Calculated properties

| formula | space group | functional | result |
|---|---|---|---|
| Ag$_2$CdO$_4$ | I4$_1$/a | DFT-HSE06 | unit cell volume (Z = 4) 347.9 Å³ |
| Fe$_3$Al$_5$ | P4/mmm | DFT-r2SCAN | cell volume (Z = 1) 99.84 Å³ |